{"compound": "Ba4MgIn3", "space_group": "P4/mmm", "method": "r2SCAN meta-GGA", "net magnetic moment [μB/formula unit]": 0.39}
{"compound": "Ta5Cu4Si4", "space_group": "I4/m", "method": "DFT (PBE)", "net magnetic moment [μB/formula unit]": 0.00}
{"compound": "Cs2MnBr4", "space_group": "I4/mmm", "method": "DFT-LDA", "remark": "not the ground state", "net magnetic moment [μB/formula unit]": 5.00}
{"compound": "SrAg2PbCl8", "space_group": "P-1", "method": "r²SCAN+rVV10", "net magnetic moment [μB/formula unit]": 0.00}
{"compound": "VPdAu", "space_group": "Pmmn", "method": "r2SCAN meta-GGA", "net magnetic moment [μB/formula unit]": 0.00}
{"compound": "Ba2PBr", "space_group": "R-3m", "method": "r2SCAN meta-GGA", "net magnetic moment [μB/formula unit]": 0.00}
{"compound": "Na3ThPu2Se6", "space_group": "C2/m", "method": "r²SCAN+rVV10", "net magnetic moment [μB/formula unit]": 11.00}
{"compound": "Zr2Fe3Ni", "space_group": "R-3m", "method": "HSE06 hybrid DFT", "remark": "not the ground state", "net magnetic moment [μB/formula unit]": 8.77}
{"compound": "Pr4Cu4O11", "space_group": "P2/m", "method": "r²SCAN+U", "remark": "4f moments left out", "net magnetic moment [μB/formula unit]": 0.00}
{"compound": "Rh2O3(II)-type Al2O3", "method": "r2SCAN meta-GGA", "net magnetic moment [μB/formula unit]": 0.00}
{"compound": "MgPtO3", "space_group": "R-3", "method": "r2SCAN meta-GGA", "net magnetic moment [μB/formula unit]": 0.00}
{"compound": "Ca5In2Te6", "space_group": "R-3m", "method": "r2SCAN meta-GGA", "net magnetic moment [μB/formula unit]": 0.00}
{"compound": "V3Tc4B3", "space_group": "P63mc", "method": "r2SCAN meta-GGA", "net magnetic moment [μB/formula unit]": 0.00}
{"compound": "LaCu3O2(CO3)", "space_group": "Pcca", "method": "r²SCAN+rVV10", "net magnetic moment [μB/formula unit]": 0.00}
{"compound": "Na5Gd4Si4O16F", "space_group": "I-4", "method": "r2SCAN meta-GGA", "remark": "the magnetic order is undecided", "net magnetic moment [μB/formula unit]": 0.00}
{"compound": "La2NiGa", "space_group": "Amm2", "method": "r²SCAN+rVV10", "net magnetic moment [μB/formula unit]": 0.00}
{"compound": "Nd5Ir3", "space_group": "P4/ncc", "method": "revTPSS", "remark": "4f moments left out", "net magnetic moment [μB/formula unit]": 0.00}
{"compound": "Ce2ON2", "space_group": "P-3m1", "method": "r2SCAN meta-GGA", "net magnetic moment [μB/formula unit]": 0.00}
{"compound": "ThGeO4", "space_group": "I41/a", "method": "r²SCAN+rVV10", "net magnetic moment [μB/formula unit]": 0.00}
{"compound": "Mg2LaScMn4Al2", "space_group": "C222", "method": "AM05", "remark": "another spin order may be lower", "net magnetic moment [μB/formula unit]": 3.71}
{"compound": "KLiSiB3", "space_group": "R-3m", "method": "r²SCAN+rVV10", "net magnetic moment [μB/formula unit]": 0.00}
{"compound": "KNiF4", "space_group": "P4/mmm", "method": "r²SCAN+U", "remark": "the magnetic order is undecided", "net magnetic moment [μB/formula unit]": 1.00}
{"compound": "MnIr2Al3", "space_group": "P4/mmm", "method": "r²SCAN+rVV10", "remark": "other calculations of this phase find no net moment", "net magnetic moment [μB/formula unit]": 2.73}
{"compound": "MnIrGe", "space_group": "P63/mmc", "method": "r²SCAN+rVV10", "net magnetic moment [μB/formula unit]": 0.00}
{"compound": "MnFe2CoPt4", "space_group": "P4/mmm", "method": "r2SCAN meta-GGA", "remark": "the magnetic order is undecided", "net magnetic moment [μB/formula unit]": 5.24}
{"compound": "Ir2CoAl3", "space_group": "P4/mmm", "method": "r²SCAN-L", "net magnetic moment [μB/formula unit]": 0.41}
{"compound": "La6UO12", "space_group": "R-3", "method": "HSE06 hybrid DFT", "net magnetic moment [μB/formula unit]": 0.00}
{"compound": "Al5As3S3", "space_group": "Cm", "method": "HSE06+D3", "net magnetic moment [μB/formula unit]": 0.00}
{"compound": "TaMnIr2", "space_group": "Pmmm", "method": "DFT-LDA", "remark": "not the ground state", "net magnetic moment [μB/formula unit]": 0.00}
{"compound": "Ag3RuBr8", "space_group": "C222", "method": "r²SCAN+rVV10", "net magnetic moment [μB/formula unit]": 0.00}
{"compound": "BaPt3ZnAl4", "space_group": "Cmcm", "method": "DFT (PBEsol)", "net magnetic moment [μB/formula unit]": 0.00}
{"compound": "Sr2CoO3Cl", "space_group": "I4mm", "method": "HSE06 hybrid DFT", "net magnetic moment [μB/formula unit]": 0.00}